{"formula": "PbInLi₂", "sg": "Fm3̄m", "xc": "AM05", "cell volume [Å³]": 322.1, "number of formula units Z": 4, "volume per atom [Å³]": 20.13}